Calculated properties

We ran DFT (r2SCAN) on Ba2NF (R-3m) and found that its unit cell volume (hexagonal axes) is 274.6 Å³ and its number of formula units Z is 3.
When Ga6AlP7 (R3m) is calculated with PET-OMat-S+D3(BJ) (machine-learned potential), the unit cell volume (hexagonal axes) is 847.7 Å³ and the number of atoms in the cell is 42.
When ZrO2 (P4_2/nmc) is calculated with DFT (PBEsol), the unit cell volume is 66.52 Å³ and the number of atoms in the cell is 6.
We ran PET-OMAD-S (machine-learned potential) on NbMo3 (Fm-3m) and found that its unit cell volume (16 atoms) is 252.6 Å³.
We ran DFT (LDA) on Rb3SeF (Pm-3m) and found that its unit cell volume is 141.7 Å³ and its number of formula units Z is 1.
When Ca2UF7 (Immm) is calculated with DFT (r2SCAN), the unit cell volume is 266.0 Å³, the number of formula units Z is 2 and the volume per atom is 13.30 Å³.
We ran r2SCAN+rVV10 on Hg2BeTe3 (Cc) and found that its unit cell volume (24 atoms) is 716.4 Å³.
When LaYMgAl (P4mm) is calculated with PET-OMat-S (machine-learned potential), the unit cell volume (4 atoms) is 109.2 Å³.
When LiPZr2O6 (P4/mmm) is calculated with AM05, the unit cell volume (Z = 1) is 133.4 Å³.
When Na2Li2Cd2Se3S (C2) is calculated with PET-MAD-S 1.6 (machine-learned potential), the unit cell volume is 471.7 Å³ and the number of formula units Z is 2.
When Li3Pt3H4 (P-3m1) is calculated with DFT (r2SCAN), the unit cell volume (10 atoms) is 95.50 Å³ and the volume per atom is 9.550 Å³.
When Sc4Al3N7 (R3m) is calculated with hybrid DFT (HSE06), the unit cell volume (hexagonal axes, 42 atoms) is 419.0 Å³ and the volume per atom is 9.976 Å³.
When ZnInAl3 (Cm) is calculated with hybrid DFT (HSE06), the unit cell volume (Z = 2) is 196.5 Å³ and the volume per atom is 19.65 Å³.
We ran r2SCAN+rVV10 on In3Sb2 (P-3m1) and found that its unit cell volume (5 atoms) is 139.6 Å³.
When Ti4Fe3Co (Im-3m) is calculated with DFT (PBE), the unit cell volume is 207.7 Å³ and the number of formula units Z is 2.
When Hf2TaTi3N6 (R32) is calculated with DFT (r2SCAN), the unit cell volume (hexagonal axes) is 374.7 Å³ and the number of formula units Z is 3.
When Mn2V3O8 (C2/m) is calculated with r2SCAN+U+rVV10, the unit cell volume is 282.6 Å³ and the number of formula units Z is 2.
We ran DFT (r2SCAN) on Li4SmMg4Cd (P4/m) and found that its unit cell volume is 218.5 Å³ and its number of atoms in the cell is 10.
We ran optB88-vdW on ScZn2Te3F (P-6m2) and found that its unit cell volume is 155.0 Å³ and its number of formula units Z is 1.
We ran MACE-MPA-0 (machine-learned potential) on Ga3AlP3Sb (Amm2) and found that its unit cell volume (16 atoms) is 365.6 Å³.
We ran DFT (PBEsol) on Ti3NbCo8 (R3m) and found that its unit cell volume (hexagonal axes) is 425.0 Å³ and its number of formula units Z is 3.
When BaTeS2 (P-42_1m) is calculated with DFT (PBEsol), the unit cell volume is 204.0 Å³, the number of formula units Z is 2 and the volume per atom is 25.50 Å³.
We ran SevenNet-l3i5 (machine-learned potential) on Ru7Co (Fm-3m) and found that its unit cell volume is 435.7 Å³ and its number of atoms in the cell is 32.
When VNbC2 (P4/mmm) is calculated with PET-OMAD-S (machine-learned potential), the unit cell volume (4 atoms) is 40.04 Å³.